Simulation summary

formula & symmetry & system & functional & remark & electronic heat capacity coefficient γ [mJ/(mol K²)] \\
\hline
ScZrTiNbC4 & Imma & - & PBEsol+DMFT & - & 3.024 \\
Ru3Zn & P4/mmm & keeping the Co3Zn lattice & PBEsol+DMFT & - & 9.848 \\
Au6NiBi & P4/mmm & keeping the Pd6NiBi lattice & PBEsol+DMFT & - & 7.688 \\
MgTi2Pt2 & Immm & keeping the MgSc2Pt2 lattice & PBEsol+DMFT & - & 28.385 \\
Nb4W & I4/m & - & PBEsol+DMFT & - & 15.305 \\
Hf4Zr4Mo3WIr4 & P-43m & - & PBEsol+DMFT & - & 32.30 \\
Ru3Ir & P63/mmc & - & PBEsol+DMFT & - & 8.392 \\
Co2VSi2 & I4/mmm & on the lattice of Co2ZrSi2 & PBEsol+DMFT & - & 32.825 \\
Hf3VC2Si2 & P3m1 & - & PBEsol+DMFT & - & 17.320 \\
TaNbAl4 & F-43m & - & PBEsol+DMFT & - & 9.018 \\
Co4CuSn5 & P4/mmm & - & PBEsol+DMFT & - & 39.68 \\
CuPdP & F-43m & - & PBEsol+DMFT & - & 3.573 \\
V2CSn MAX phase & - & - & PBEsol+DMFT & - & 8.676 \\
PdRh3Ni4As2P2 & Amm2 & - & PBEsol+DMFT & - & 11.66 \\
FeIr4Zn & P4/mmm & - & PBEsol+DMFT & not the ground state & 23.148 \\
NiAgZn5 & P4/mmm & - & PBEsol+DMFT & - & 5.936 \\
Hf3VCo4 & P4/mmm & (001) biaxial strain, ε = -2% & PBEsol+DMFT & - & 43.232 \\
Ti3Au2In & P4/mmm & - & PBEsol+DMFT & - & 24.552 \\
Pt8NiPd & P4/m & - & PBEsol+DMFT & - & 48.38 \\
Zr2Rh2Au & P4/mbm & - & PBEsol+DMFT & - & 8.710 \\
W5Mo & P4/mmm & - & PBEsol+DMFT & - & 7.884 \\
YCoNi3Sn6 & Cm & (001) biaxial strain, ε = -1% & PBEsol+DMFT & - & 19.39 \\
SrTiIr & P4/nmm & - & PBEsol+DMFT & - & 8.838 \\
Zr2NbVN4 & P3m1 & - & PBEsol+DMFT & - & 12.104 \\